Computed values

Formula, Space group, Theory, Conventional cell volume [Å³], Number of formula units Z, Volume per atom [Å³]
CoNi₆Ga, P4/mmm, r2SCAN, 173.6, 2, 10.85